First-principles data

Formula  Symmetry  Functional  Result
orthorhombic CoPt(NH$_3$)$_4$(C$_2$O$_4$)$_2$·4H$_2$O  I222, No. 23  r²SCAN+U+rVV10  Curie-Weiss temperature θ$_{CW}$ -1.1 K
orthorhombic Al1 Ga2 Mn3  Cmmm, No. 65  r²SCAN + SOC  magneto-crystalline anisotropy energy density K$_{MCA}$ 0.015 MJ/m³
cadmium silicon arsenide (110)/copper(I) bromide (110)  -  r²SCAN+rVV10  interface separation work (W$_{sep}$) 0.76 J m-2; minimum atom–atom separation across the interface 2.28 Å; dipole-induced energy shift at the interface -0.20 eV
trigonal Ir1 O6 Pd1 V1  P-31c, No. 163  r²SCAN  magnitude of C$_Q$(O) 6.29 MHz; highest ν$_{NQR}$(O) 1.68 MHz